Calculated properties

Q: What does r²SCAN give for hexagonal Lu$_{8}$Te (No. 189)?
A: The interband ε2 (0.5 eV) is 38, the interband ε2 (0.75 eV) is 12, the interband ε2 (1 eV) is 17, the interband ε2 (1.25 eV) is 20, the interband ε2 (1.5 eV) is 22 and the interband ε2 (2 eV) is 21.